Calculated properties

With DFT (LDA), we obtain for TiTa3C4 (space group Pmmm, no. 47) a volume of the conventional unit cell of 84.61 Å³ and a number of atoms in the cell of 8.
With DFT (r2SCAN), we obtain for ZrTiSi (space group Fmmm) a volume of the conventional unit cell (24 atoms) of 416.8 Å³.
Calculations on SnZn2Na4GeO8 (space group P-1, no. 2) with DFT (LDA) yield a volume of the conventional unit cell of 168.8 Å³ and a number of formula units Z of 1.
With DFT (r2SCAN), we obtain for Li3Sr3MgGa5Al8N16 (space group P1) a volume of the conventional unit cell of 427.3 Å³, a number of formula units Z of 1 and a volume per atom of 11.87 Å³.
With PET-OMAD-S (machine-learned potential), we obtain for ordered InP0.2As0.8 (space group I-4, no. 82) a volume of the conventional unit cell (20 atoms) of 553.1 Å³ and a volume per atom of 27.66 Å³.
Calculations on Zn3HfO5 (space group Pca21) with DFT (r2SCAN) yield a volume of the conventional unit cell of 825.1 Å³, a number of formula units Z of 8 and a volume per atom of 11.46 Å³.
Calculations on Ga2NiP3 (space group Cm, no. 8) with DFT-PBEsol yield a volume of the conventional unit cell (24 atoms) of 441.8 Å³.
With DFT-PBEsol, we obtain for HfSiO4 (space group I-4m2, no. 119) a volume of the conventional unit cell of 134.3 Å³ and a number of atoms in the cell of 12.
Calculations on In2AgNiPd (space group P3m1, no. 156) with DFT (r2SCAN) yield a volume of the conventional unit cell of 90.37 Å³ and a number of atoms in the cell of 5.
With MACE-MPA-0 (machine-learned potential), we obtain for α-LiGaO2 (space group R-3m) a volume of the conventional unit cell (hexagonal axes) of 109.0 Å³ and a number of atoms in the cell of 12.
Calculations on BaSrCu3CmO7 (space group Pmm2, no. 25) with r2SCAN+U yield a volume of the conventional unit cell of 171.7 Å³ and a number of atoms in the cell of 13.
With DFT-PBE, we obtain for PbCd2SSe2 (space group I-4m2, no. 119) a volume of the conventional unit cell of 380.8 Å³ and a number of formula units Z of 2.